PET-OMat-S (machine-learned potential) gives AgPdZr4 (space group P4/mmm) a unit cell volume of 125.4 Å³ and a number of atoms in the cell of 6. PBEsol gives lanthanum monoxide (space group I-43m) a conventional cell volume (Z = 8) of 405.2 Å³. PBEsol gives beta-molybdenum digermanide (space group I4/mmm) a unit cell volume of 89.13 Å³ and a number of atoms in the cell of 6. HSEsol gives Ca4GeSe5 (space group I4) a unit cell volume of 499.4 Å³ and a number of formula units Z of 2.